Calculated properties

At the r2SCAN meta-GGA level, ReLaNa2N4 (space group Pmn2_1, #31) shows a volume of the conventional unit cell of 271.2 Å³, a number of formula units Z of 2 and a volume per atom of 16.95 Å³.

According to DFT (PBE), galena (PbS) (space group Fm-3m, #225) has a unit cell volume (8 atoms) of 220.7 Å³ and a volume per atom of 27.59 Å³.

At the DFT-LDA level, FeBN2 (space group P-6m2, #187) (remark: doubtful: it relaxed to a cell whose proportions differ from the given one's by over 8%) shows a cell volume V (4 atoms) of 39.11 Å³.

At the rVV10 level, NaCl-type ThN shows a cell volume V of 142.7 Å³ and a number of formula units Z of 4.

At the r2SCAN meta-GGA level, TiMnN2 (space group P-3m1, #164) shows a unit cell volume (12 atoms) of 114.5 Å³.

At the MACE-MPA-0 (machine-learned potential) level, Co3NiCu3 (space group R3m) shows a cell volume V (hexagonal axes, Z = 3) of 237.7 Å³ and a volume per atom of 11.32 Å³.

According to r²SCAN+rVV10, PaY3Na4Se8 (space group R-3m, #166) has a cell volume V (hexagonal axes) of 1216 Å³ and a number of atoms in the cell of 48.

According to HISS, Ti4MgN5 (space group Immm, #71) has a unit cell volume (20 atoms) of 185.5 Å³ and a volume per atom of 9.275 Å³.